DFT results

formula	symmetry	theory	result
hcp Cu	P63/mmc	DFT (PBE)	volume of the conventional unit cell (2 atoms) 24.02 Å³
CuPd3Sn4Y2	P-4m2, tetragonal	r2SCAN meta-GGA	volume of the conventional unit cell (10 atoms) 213.1 Å³
LaO4Sr3	C2/m, monoclinic	MACE-MPA-0 (machine-learned potential)	volume of the conventional unit cell (16 atoms) 290.4 Å³; volume per atom 18.15 Å³
Mg7NiO8	P4/mmm, tetragonal	r²SCAN+U	volume of the conventional unit cell (16 atoms) 148.3 Å³
K2NpMoO6	I4/mmm	r²SCAN+U	volume of the conventional unit cell (20 atoms) 277.2 Å³
Co4NbSi4TaTi2	Pmm2, orthorhombic	HSE06 hybrid DFT	volume of the conventional unit cell 156.2 Å³; number of formula units Z 1
O9Si3Sr2Yb	C2/c, monoclinic	HSEsol	volume of the conventional unit cell (Z = 4) 850.8 Å³; volume per atom 14.18 Å³
SrAu2ZnGe	Imm2	r2SCAN meta-GGA	volume of the conventional unit cell 215.0 Å³; number of formula units Z 2